We ran GGA-PBEsol on W5Ag3 in Cmm2, No. 35 and found that its volume is 16.0 Å³/atom.
When interstitial Ge in SrMgGe in Pnma is calculated with r2SCAN with HSE06 band edges, the unpaired electrons (charge 0) is 2.
When V4Fe4Ir5 in I4/m, No. 87 is calculated with r²SCAN, the plasma frequency is 2.75 eV, the rms Fermi velocity is 2.16 ×10⁵ m/s, the resistivity times mean free path is 15.8 ×10⁻¹⁶ Ω m², the lowest plasma frequency is 2.10 eV, the highest plasma frequency is 3.71 eV and the resistivity times mean free path along best axis is 9.01 ×10⁻¹⁶ Ω m².
We ran r2SCAN+D3(BJ) on an atomically thin sheet of Hf5S6Se4 in C2/m, No. 12 (1 layer) (remark: doubtful) and found that its mean electron effective mass is 0.58 m_e.
When Mo(110) deposited on MgO(001) is calculated with r2SCAN+rVV10 (remark: this method failed a lab check: a work of adhesion's change between two substrates), the work of separation is 0.99 J/m², the work of adhesion (at most twice the metal's surface energy) is 0.99 J/m² and the contact angle is 135 degrees.
When the (010) BaFe2(P2O7)F2 surface in Pmmn, No. 59 (top layer half a plane of Fe, then O, from the bulk band edges) is calculated with r2SCAN+U, the surface electron affinity is 1.85 eV.
When a randomly mixed alloy of BaCr0.5Co0.5P2O7 in P-1, No. 2 is calculated with r2SCAN+U, the density is 4.20 g/cm³ and the volume above Vegard's law is 0.2 %.
When Sr6S5 in C2/m, No. 12 is calculated with r2SCAN+rVV10, the elastic constant (C46) is 6.8 GPa.
We ran HSE06 on Ni substituting for Al (Ni_Al) in a-AlN (mean over sites) (remark: this method failed its lab check in oxides; a learned potential made the glass) and found that its transition level above valence band (0/-1) is 1.05 eV, its transition level below conduction band (0/-1) is 2.47 eV, its transition level above valence band (-1/-2) is 3.13 eV and its transition level below conduction band (-1/-2) is 0.38 eV.
We ran r²SCAN on CaNbSbO6 in P-31c, No. 163 and found that its quadrupole coupling size (Nb) is 44.1 MHz, its highest NQR line (Nb) is 7.36 MHz, its field gradient Vzz (Sb) is 2.00 ×10²¹ V/m², its field gradient's asymmetry (Sb) is 0.00, its quadrupole coupling size (Sb) is 26.3 MHz and its highest NQR line (Sb) is 7.89 MHz.
When Ca2AgAu4Ge3 in P-4m2, No. 115 is calculated with r²SCAN, the resistivity times mean free path along worst axis is 21.5 ×10⁻¹⁶ Ω m².
When amorphous iron-niobium-silicon-boron alloy (72 at.% Fe, 11 at.% Nb, 9 at.% Si and 8 at.% B) is calculated with r²SCAN (remark: a learned potential made the glass), the harmonic heat capacity (100 K) is 0.228 J/(g K), the harmonic heat capacity (150 K) is 0.317 J/(g K), the harmonic heat capacity (200 K) is 0.367 J/(g K), the harmonic heat capacity (250 K) is 0.397 J/(g K), the harmonic heat capacity (300 K) is 0.415 J/(g K) and the harmonic heat capacity (400 K) is 0.436 J/(g K).
When holes in CaAl2O4 in P21/m is calculated with HSE06+SOC, the Seebeck coefficient at 900 K (doping 1e+18 per cm³) is 724 μV/K, the Seebeck coefficient at 900 K (doping 1e+19 per cm³) is 526 μV/K, the Seebeck coefficient at 900 K (doping 1e+20 per cm³) is 330 μV/K and the Seebeck coefficient at 900 K (doping 1e+21 per cm³) is 158 μV/K.
When a missing O atom (v_O) in Ba2MgSi2O7 in P-421m, No. 113 (site 4e at 0.36 0.86 0.75, in the growth that favours it most) is calculated with r2SCAN with HSE06 band edges (remark: further charges may be stable), the formation energy with Fermi level in mid gap is 1.04 eV.
When FeInTh2AsO5 in P21/m, No. 11 (double counting: following, bands: r2scan, kelvin: 600) is calculated with r2SCAN+DMFT at 600 K, paramagnetic, the paramagnet's gap by DMFT is 0.0 eV, the lasting local moment by DMFT is 2.47 μB and the instantaneous local moment by DMFT is 2.82 μB.
When Ba3SrAg4 in Pm is calculated with r²SCAN, the elastic constant (C44) is 14.0 GPa, the elastic constant (C55) is 12.4 GPa, the elastic constant (C66) is 15.7 GPa, the elastic constant (C15) is 0.2 GPa, the elastic constant (C25) is 0.2 GPa and the elastic constant (C35) is -0.8 GPa.